Computed values

Al on the Zn site (Al_Zn) in monoclinic Cs2ZnPo2 (#15) (site fraction 1/6) was studied in HSE06, where its computed largest gap near EF equals 1.922 eV and its computed ε(lowest unoccupied) − ε(highest occupied) equals 0.000 eV.

Y2TiRh5B2 (P4/mbm) was studied in r²SCAN, where its ratio of absorption cross-section to particle volume for a small sphere suspended in water at wavelengths of 400 to 700 nm equals 12 μm²/μm³ and its ratio of absorption cross-section to particle volume for a small sphere suspended in water at wavelengths of 700 to 1350 nm equals 5.9 μm²/μm³.

monoclinic RbHgIF2 (#11) was studied in r2SCAN+rVV10, where its electron density-of-states effective mass equals 0.63 m_0, its Nc at 300 K equals 1.3e+19 cm⁻³, its ΔE to next CB equals 1.40 eV, its hole effective mass equals 7.3 m_0, its hole DOS effective mass equals 15 m_0 and its hole effective density of states (Nv) at 300 K equals 1.4e+21 cm⁻³.

tetragonal V2FeNi (#123) was studied in r²SCAN, where its electronic density of states at the Fermi level N(EF) equals 1.12 per eV per atom.

C18H4Cl4As4S4 (P-1) (+1.5% uniaxial strain along [001]) was studied in PET-OMat-S+D3(BJ) (machine-learned potential), where its strain-induced change in total energy equals 0.367 meV/atom and its uniaxial stress (tension positive) equals 0.526 GPa.

orthorhombic ScCoAl (#38) was studied in r²SCAN, where its computed VBM–CBM gap equals 0.0 eV.

Within GFN1-xTB (tight binding), monoclinic BeCu2BrCl3 (#8) ((010) in-plane biaxial strain of -2.4%) is found to have a computed VBM–CBM gap of 3.2 eV.

Within r²SCAN, tetragonal Ba2PdAu3Ge4 (#115) is found to have a volume of 22 Å3/atom.

Within HSE06, NaVF6 (C2/m) is found to have a computed VBM–CBM gap of 5.1 eV.

a BaxCa1−xTiO3 (x = 0.5)/KTaO3 heterostructure, pseudomorphic on SrTiO3(001) was studied in a dielectric-dependent hybrid + spin-orbit coupling, where its valence-band edge of Ba0.5Ca0.5TiO3 above that of KTaO3 equals 0.436 eV, its computed bandgap of Ba0.5Ca0.5TiO3 equals 3.390 eV and its computed bandgap of KTaO3 equals 3.854 eV.

Within r²SCAN, rhombohedral Na5Li3Cl8 (#166) is found to have an electron density-of-states effective mass of 0.43 m_0, a Nc at 300 K of 7.2e+18 cm⁻³, a ΔE to next CB of 1.30 eV, a hole effective mass of 2.9 m_0, a hole DOS effective mass of 7.7 m_0 and a hole effective density of states (Nv) at 300 K of 5.4e+20 cm⁻³.

orthorhombic CuMnAsS4 (#74) was studied in r²SCAN, where its second-order elastic constant C11 equals 138 GPa, its second-order elastic constant C12 equals 41.7 GPa, its second-order elastic constant C13 equals 65.4 GPa, its second-order elastic constant C22 equals 130 GPa, its second-order elastic constant C23 equals 60.8 GPa and its second-order elastic constant C33 equals 123 GPa.

Within r²SCAN, monoclinic Y10Ta4O25 (#6) is found to have a convex hull distance ΔE_hull of 47 meV/atom, a crystal binding energy relative to isolated atoms of 7.34 eV atom⁻¹, a density of 6.57 g/cm³ and a formation energy per atom including spin-orbit coupling of -3.644 eV atom⁻¹.

tetragonal Ca8Sb5S (#82) was studied in r2SCAN+rVV10, where its (ρλ)_max (worst transport axis) equals 52.6 ×10⁻¹⁶ Ω m².

Within r²SCAN, monoclinic Bi2(SeO4)(TeO3)2 (#15) (remark: without LO-TO splitting) is found to have a maximum zone-center phonon frequency (no LO-TO splitting) of 865 cm^-1.

melt-quenched amorphous Zr0.33Si0.31Ti0.19Hf0.17O2 was studied in r2SCAN+rVV10 (remark: a learned potential made the glass), where its Cahill-Pohl minimum thermal conductivity at 300 K equals 1.0 W m-1 K-1, its Cahill-Pohl minimum thermal conductivity at high temperature equals 1.2 W m-1 K-1, its longitudinal sound velocity vl equals 5.50 km s⁻¹ and its shear wave velocity equals 2.97 km s⁻¹.

dolomite-type SrSn(BO3)2 was studied in r²SCAN, where its shear modulus equals 52.7 GPa, its Young's modulus equals 138 GPa, its Poisson's ratio equals 0.31, its density equals 4.51 g/cm³, its B equals 110 GPa and its A^U equals 1.7.

Within r²SCAN, monoclinic WMoPt3 (#12) is found to have a real part of the relative permittivity at 633 nm of -3.9 and an ε2 at 633 nm of 36.

Within r²SCAN, tetragonal TlAgO2 (#139) is found to have a density of 8.01 g/cm³, an energy above the convex hull of competing phases of 169 meV/atom, a crystal binding energy relative to isolated atoms of 3.04 eV atom⁻¹ and a Fermi-level density of states of 0.29 per eV per atom.

Within r²SCAN, monoclinic SrRuF6 (#5) is found to have a magnetization M of 0.0 Bohr magnetons per atom.

Within AMSET without the carriers' screening of phonons (r2SCAN's bands fitted to HSE06's, with spin-orbit coupling), RbK2Ag3As2 (R-3m) is found to have a p-type carrier mobility at 600 K computed with AMSET of 8 cm2/V·s, a p-type PF_max (AMSET, 600 K) of 7.9 μW/(cm K²), a Seebeck coefficient calculated with AMSET at 600 K and a hole concentration of 10¹⁹ cm⁻³ of 395 μV K⁻¹, a p-type zT_max at 600 K for an assumed κ_lat of 0.29, a hole drift mobility along the second-best axis at T = 600 K from AMSET of 9 cm2/V·s and a 1/τ_POP (holes, pure crystal, 600 K) of 232.8 per ps.

trigonal TlPbVCl6 (#149) was studied in r2SCAN+U+rVV10, where its asymptotic Curie temperature equals 7.3 K.

NaInI4 (I-4) was studied in MACE-MPA-0 (machine-learned potential), where its frequency of the lowest Γ-point optical mode (negative values denote imaginary frequencies) equals 25.07 cm^-1.

Within r2SCAN+rVV10, orthorhombic LaSc2Te4 (#63) is found to have a shear modulus of 26.6 GPa, a Young's modulus of 68.9 GPa, a Poisson's ratio of 0.30, a density of 5.86 g/cm³, a B of 56.0 GPa and an A^U of 0.66.